DFT results

NbW2B4 (space group Immm); DFT (r2SCAN); bulk modulus B: 337 GPa
IrPTe (space group P213); M11; computed E_g^dir: 6.764 eV
Cu3Au(111) contact to 1L SnS; r2SCAN+rVV10 with HSE06 band edges (remark: this method failed a lab check: a barrier's change between two contacts, against spectra); n-type barrier height: 1.036 eV; p-type barrier height: 1.102 eV
Sr3SnSeS3 (space group Pm-3m), (2 1 0) surface plane; DFT (r2SCAN); E_surf: 0.54 J m-2
Na4GaCr3O8 (space group R-3m); r2SCAN+U; electric field gradient V_zz at Ga: 2.27 ×10²¹ V/m²; asymmetry parameter η of the Ga EFG tensor: 0.01; magnitude of the Ga quadrupole coupling constant: 9.38 MHz; frequency of the uppermost Ga NQR line: 4.69 MHz; electric field gradient V_zz at Cr: 1.00 ×10²¹ V/m²; asymmetry parameter η of the Cr EFG tensor: 0.24
amorphous Al91Mg9 oxide; r2SCAN+rVV10 (remark: a learned potential made the glass); dens.: 3.17 g/cm^3
Ca2N2F (space group C2/c), +2% biaxial strain in the (001) plane, other dimensions held; r2SCAN-L; average DOS within approximately ±0.2 eV of the Fermi level: 0.298 states/eV per atom
Co2RhNi3Zn6 (space group Immm); DFT (PBEsol); lowest zone-center optical phonon frequency (negative if imaginary): 66.30 cm⁻¹
AgRhF6 (space group P-1), F 1s core level, reference: LiF, in space group 225; DFT (r2SCAN); ΔBE (initial-state contribution): 3.35 eV; screening correction to the initial-state core-level shift: -3.04 eV
HgCd2S3 (space group Cc), S on Hg's site; r2SCAN+rVV10 with HSE06 band edges (remark: further charges may be stable); no. of unpaired e⁻ (charge +2): 0.00; no. of unpaired e⁻ (charge +1): 1; no. of unpaired e⁻ (charge 0): 0.00
Li2ZnSnSe4 (space group Pc), Sn vacancy; hybrid DFT (HSE06); (2+/1+) level relative to the valence band maximum: 0.83 eV; (2+/1+) level's depth below the conduction band minimum: 1.75 eV; (1+/0) level relative to the valence band maximum: 1.35 eV; (1+/0) level's depth below the conduction band minimum: 1.23 eV; (0/2-) level relative to the valence band maximum: 2.08 eV; (0/2-) level's depth below the conduction band minimum: 0.50 eV
NaMgVO4 (space group Pnma); r2SCAN+U; computed bandgap: 4.16 eV
Tl2MnUCl8 (space group P2/m); r2SCAN+U+rVV10; density of states effective mass for electrons: 9.2 m_0; effective density of states at the conduction band edge at room temperature: 7e+20 per cm³; splitting between the lowest CB and the next like-spin CB: 0.00 eV; energy offset to the CBM of the other spin channel: 0.82 eV; hole effective mass: 12 m_0; valence-band density-of-states effective mass: 6.8 m_0
CeNi4Zn (space group P-6m2); r2SCAN+rVV10; rigidity modulus: 66 GPa; Young's modulus: 172 GPa
Ba2Sn3O8 (space group C2/m), +0.75% biaxial strain in the (001) plane; HISS; computed E_g^dir: 5.393 eV; strain energy per atom: 0.819 meV atom⁻¹; average in-plane normal stress (+ tensile, − compressive): 1.090 GPa
ZnNiCr4S8 (space group F-43m); DFT (r2SCAN); density of states effective mass for electrons: 4.6 m_0; effective density of states at the conduction band edge at room temperature: 2.5e+20 per cm³; splitting between the lowest CB and the next like-spin CB: 0.05 eV; energy offset to the CBM of the other spin channel: 0.38 eV; hole effective mass: 1.4 m_0; valence-band density-of-states effective mass: 1.6 m_0
SrMg3SnN4 (space group Cm); DFT (r2SCAN) (remark: signs depend on the cell's orientation); r51: 0.74 pm/V; r42: 0.63 pm/V; r13: 0.38 pm/V; r23: -0.10 pm/V
Pb2MgSnCl8 (space group P2/m); r2SCAN+rVV10; electric field gradient V_zz at Pb: 3.52 ×10²¹ V/m²; asymmetry parameter η of the Pb EFG tensor: 0.80; electric field gradient V_zz at Mg: 0.24 ×10²¹ V/m²; asymmetry parameter η of the Mg EFG tensor: 0.59; magnitude of the Mg quadrupole coupling constant: 1.14 MHz; frequency of the uppermost Mg NQR line: 0.322 MHz
CdS0.375Te0.625/Cd0.0625Mg0.9375Se0.375Te0.625 on CdS0.375Te0.625(001); HSE06 + spin-orbit coupling; conduction band step from the first layer to the second layer: 1.038 eV; valence band step from the second layer to the first layer: 0.465 eV; computed energy gap of the first layer: 1.218 eV; computed energy gap of the second layer: 2.721 eV
La4CuO7 (space group C2/m), +1.6% uniaxial strain along [100]; MACE-MPA-0 (machine-learned potential); strain energy per atom: 1.458 meV atom⁻¹; σ_uniaxial (tensile > 0): 1.889 GPa
β-PbO (space group Pbcm), at 300 K; r2SCAN+rVV10; κ-weighted median phonon group velocity for transport along the most conductive direction: 1.6 km s⁻¹; median τ of heat-carrying phonons along the κ_max direction: 7.7 ps
Sc6NiRu2Ir3 (space group C2/m), +1% uniaxial strain along [010]; DFT (r2SCAN); lowest zone-center optical phonon frequency (negative if imaginary): 103.7 cm⁻¹
anglesite (PbSO4); PET-MAD (a learned potential that was trained on r2SCAN), at its own relaxed structure and not DFT's; E_form: -1.59 eV atom⁻¹ [experiment: formation enthalpy = -219.9 kcal/mol (BaSO4 type, 298 K)]
Y2ZrP3 (space group I4/mmm), -1% biaxial strain in the (001) plane; N12; average volume per atom: 19.4 Å³ per atom
CsHgBr3 (space group P3121); r2SCAN+rVV10 and r2SCAN; longitudinal e_max: 0.09 C/m²; longitudinal piezoelectric d constant maximised over direction: 8.9 pC/N; largest shear piezoelectric modulus d: 19.2 pC/N; unsigned hydrostatic piezo coefficient d_h: 0.0 pC/N; max. longitudinal piezo voltage constant g: 76.1 mV m/N; maximum k_t²: 0.3 %
Y3Al2 (space group P42/mnm); DFT (r2SCAN); thermal pressure slope ∂P_th/∂T along a at room temperature: 2.1 MPa/K; ∂P_b/∂T at constant strain at room temperature: 2.1 MPa/K; c-axis thermal pressure coefficient at room temperature: 1.9 MPa/K
Sr2P7Cl (space group C2/c); r2SCAN+rVV10; mean Bader charge on strontium atoms: 1.55 e; mean Bader charge on phosphorus atoms: -0.32 e; mean Bader charge on chlorine atoms: -0.84 e
GaSe/Mo0.25W0.75Se2 vdW heterojunction; HSE06 with r2SCAN's spin-orbit shift; computed energy gap of the bottom layer: 1.74 eV; computed energy gap of the top layer: 2.98 eV
HfSiO4 (space group I41/amd), B_Si–Si_Hf; DFT (r2SCAN); binding energy E_b ((B_Si–Si_Hf)^0 from B_Si^0 + Si_Hf^0, positive if bound): 1.26 eV; binding energy E_b ((B_Si–Si_Hf)^1- from B_Si^1- + Si_Hf^0, positive if bound): 1.04 eV; binding energy E_b ((B_Si–Si_Hf)^2- from B_Si^1- + Si_Hf^1-, positive if bound): 0.41 eV; binding energy E_b ((B_Si–Si_Hf)^3- from B_Si^1- + Si_Hf^2-, positive if bound): -0.33 eV
Rb4HCl3 (space group Cmmm), at 6 GPa; PET-MAD-S 1.6+D3(BJ) (machine-learned potential); average volume per atom: 26.8 Å³ per atom
Mg3TiPt4 (space group Pmma); DFT (r2SCAN); electric field gradient V_zz at Ti: -1.15 ×10²¹ V/m²; asymmetry parameter η of the Ti EFG tensor: 0.42; magnitude of the Ti quadrupole coupling constant: 6.85 MHz; frequency of the uppermost Ti NQR line: 1.44 MHz
BaZrSe3 (space group Pnma); G0W0 with spin-orbit coupling; computed bandgap: 1.47 eV